We ran r2SCAN on La₂O (P4/mmm) and found that its temperature coefficient of resistance (TCR) at 300 K is 0.35 % per K, its electrical resistivity at 77 K is 12 μΩ cm, its electrical resistivity ρ at 300 K of a 8 nm wire oriented along the most favourable of the three axes is 62 μΩ cm, its current-weighted MFP at 300 K is 1.9 nm, its Drude relaxation time at 300 K is 3.0 fs and its κ_el at 300 K from the Wiedemann–Franz relation is 13 W/(m K).

We ran r2SCAN on rock-salt YP (Fm-3m) and found that its temperature coefficient of resistance (TCR) at 300 K is 0.41 % per K, its electrical resistivity at 77 K is 2.7 μΩ cm, its electrical resistivity ρ at 300 K of a 8 nm wire oriented along the most favourable of the three axes is 140 μΩ cm, its current-weighted MFP at 300 K is 28 nm, its Drude relaxation time at 300 K is 45 fs and its κ_el at 300 K from the Wiedemann–Franz relation is 19 W/(m K).

When Al₃Ru₂ (I4/mmm) is calculated with r2SCAN, the temperature coefficient of resistance (TCR) at 300 K is 0.40 % per K, the electrical resistivity at 77 K is 0.91 μΩ cm, the electrical resistivity ρ at 300 K of a 8 nm wire oriented along the most favourable of the three axes is 15 μΩ cm, the current-weighted MFP at 300 K is 22 nm, the Drude relaxation time at 300 K is 30 fs and the κ_el at 300 K from the Wiedemann–Franz relation is 87 W/(m K).

When Cu₄Nb₅Si₄ (I4/m) is calculated with r2SCAN, the temperature coefficient of resistance (TCR) at 300 K is 0.39 % per K, the electrical resistivity at 77 K is 4.0 μΩ cm, the electrical resistivity ρ at 300 K of a 8 nm wire oriented along the most favourable of the three axes is 59 μΩ cm, the current-weighted MFP at 300 K is 8.3 nm, the Drude relaxation time at 300 K is 22 fs and the κ_el at 300 K from the Wiedemann–Franz relation is 21 W/(m K).

When OZr₃ (P6₃22) is calculated with r2SCAN, the temperature coefficient of resistance (TCR) at 300 K is 0.37 % per K, the electrical resistivity at 77 K is 17 μΩ cm, the electrical resistivity ρ at 300 K of a 8 nm wire oriented along the most favourable of the three axes is 72 μΩ cm, the current-weighted MFP at 300 K is 2.3 nm, the Drude relaxation time at 300 K is 7.3 fs and the κ_el at 300 K from the Wiedemann–Franz relation is 6.6 W/(m K).

We ran r2SCAN on Ni3Sn-type lanthanum trialuminide (P6₃/mmc) and found that its temperature coefficient of resistance (TCR) at 300 K is 0.39 % per K, its electrical resistivity at 77 K is 2.9 μΩ cm, its electrical resistivity ρ at 300 K of a 8 nm wire oriented along the most favourable of the three axes is 20 μΩ cm, its current-weighted MFP at 300 K is 11 nm, its Drude relaxation time at 300 K is 16 fs and its κ_el at 300 K from the Wiedemann–Franz relation is 29 W/(m K).

We ran r2SCAN on H₂Ni₂Th (P6/mmm) and found that its temperature coefficient of resistance (TCR) at 300 K is 0.42 % per K, its electrical resistivity at 77 K is 3.0 μΩ cm, its electrical resistivity ρ at 300 K of a 8 nm wire oriented along the most favourable of the three axes is 18 μΩ cm, its current-weighted MFP at 300 K is 6.2 nm, its Drude relaxation time at 300 K is 9.8 fs and its κ_el at 300 K from the Wiedemann–Franz relation is 41 W/(m K).

We ran PBEsol with spin–orbit coupling on HfPdAs (P-62m) and found that its temperature coefficient of resistance (TCR) at 300 K is 0.35 % per K, its electrical resistivity at 77 K is 19 μΩ cm, its electrical resistivity ρ at 300 K of a 8 nm wire oriented along the most favourable of the three axes is 93 μΩ cm, its current-weighted MFP at 300 K is 2.5 nm, its Drude relaxation time at 300 K is 6.9 fs and its κ_el at 300 K from the Wiedemann–Franz relation is 7.6 W/(m K).

When ThNi2B2C (I4/mmm) is calculated with PBEsol with spin–orbit coupling, the temperature coefficient of resistance (TCR) at 300 K is 0.41 % per K, the electrical resistivity at 77 K is 2.9 μΩ cm, the electrical resistivity ρ at 300 K of a 8 nm wire oriented along the most favourable of the three axes is 28 μΩ cm, the current-weighted MFP at 300 K is 4.4 nm, the Drude relaxation time at 300 K is 8.2 fs and the κ_el at 300 K from the Wiedemann–Franz relation is 32 W/(m K).